Q: What does r2SCAN+rVV10 give for SnAs2S2 [R-3m]?
A: The G is 22 GPa and the modulus of elasticity in tension is 54 GPa.

Q: What does r²SCAN give for LaMg5Ga2 [Immm]?
A: The stiffness matrix element C11 is 82.7 GPa, the stiffness matrix element C12 is 23.7 GPa, the stiffness matrix element C13 is 41.5 GPa, the stiffness matrix element C22 is 108 GPa, the stiffness matrix element C23 is 13.5 GPa and the stiffness matrix element C33 is 103 GPa.

Q: What does r2SCAN+rVV10 give for ScHBrCl [P63mc] (for T = 300 K)?
A: The intragranular κ_lat along the a axis (grain size 100 nm) is 9.8 W m-1 K-1, the intragrain lattice thermal conductivity along b for a grain size of 100 nm is 9.8 W m-1 K-1 and the intragranular κ_lat along the c axis (grain size 100 nm) is 0.75 W m-1 K-1.

Task: estimate the r2SCAN+rVV10 result for Be2Zn3S2Se3 [R3m].
Answer: reciprocal of the direction-averaged inverse hole effective mass 0.388 mₑ

Q: What does CAM-B3LYP give for C2H6Zn [P21/c] (cell parameters taken from C2H6Cd)?
A: The computed energy band gap is 8.35 eV.

Task: estimate the r²SCAN result for CsPr5Ru9Ir3Si10Sb2 [Pmm2].
Answer: compression modulus 96 GPa

Task: estimate the phonons alone in PBEsol, with the spins held in order, at 300 K result for Fe4CoAl2 [R-3m].
Answer: mean free path of conduction electrons at room temperature limited by lattice vibrations alone 5.4 nm and intrinsic (phonon-limited) resistivity ρ at room temperature 31.14 micro-ohm cm

Task: estimate the r2SCAN+rVV10 result for GeSe2 (germanium diselenide) [P42/nmc].
Answer: enthalpy of formation -0.27 eV/atom
As measured, GeSe2 (phase not stated) has a formation enthalpy of -90 kJ/mol (298 K).